Simulation summary

We ran DFT-r2SCAN on YZrAg6 in Pmm2 and found that its free-carrier plasma energy without interband screening is 3.72 eV, its unscreened plasma energy (minimum over polarisation directions) is 3.11 eV, its lowest-energy plasmon is 10.27 eV, its plasmonic quality factor −ε1/ε2 at 633 nm is 0.09, its total solar absorptance of an opaque surface is 42 % and its daylight transmission at 10 nm thickness is 33 %.

We ran DFT-r2SCAN on BiTi2Zr in Cmcm (remark: The state that began with all its spins parallel has moments of quite other sizes, and lies 26 meV per spin above this order in r2SCAN, which is far less than in the model. So its spins don't follow the model, and none of these values can be relied on) and found that its mean-field critical temperature is 438 K, its TCW is -411 K and its fastest spin-wave speed is 64 km/s.

When a V_S center in ordered ZnSe0.5S0.5 in R3m (in the growth regime where the defect forms most readily) is calculated with r²SCAN with HSE06 band edges (remark: further charges may be stable), the defect formation energy of the +2 charge state for EF at the valence band edge is -0.46 eV, the defect formation energy of the +1 charge state for EF at the valence band edge is 1.24 eV, the defect formation energy of the 0 charge state for EF at the valence band edge is 2.11 eV, the defect formation energy of the -1 charge state for EF at the valence band edge is 4.46 eV, the defect formation energy of the -2 charge state for EF at the valence band edge is 6.68 eV and the defect formation energy of the -3 charge state for EF at the valence band edge is 10.23 eV.

We ran HSEsol on Cu2CoO4 in Fd-3m and found that its calculated minimum direct band gap is 1.85 eV, its ρ_calc is 6.11 g cm⁻³ and its energy relative to the most stable decomposition products is 154 meV per atom.

We ran DFT-HSE06 on ZrPu2PaN4 in P2/m and found that its calculated band-gap energy is 0.00 eV.

We ran DFT-HSE06 on the Bi2PdCs2 (110) surface in Cmcm (outermost layer Cs, subsurface Bi and Cs, from the bulk band edges) and found that its valence band maximum below the vacuum level is 2.72 eV.

We ran r²SCAN+rVV10 on arsenic triiodide in R-3 and found that its mean Bader charge on arsenic atoms is 0.63 e and its mean Bader charge on iodine atoms is -0.21 e.

When a F_O center in ordered Hf0.5Zr0.5O2 in P-1 (Wyckoff position 2i (0.43, 0.17, 0.34), at the chemical potential limit that most favours the defect) is calculated with r²SCAN with HSE06 band edges (remark: further charges may be stable), the defect formation energy of the +1 charge state for EF at the valence band edge is -4.25 eV and the defect formation energy of the 0 charge state for EF at the valence band edge is 0.63 eV.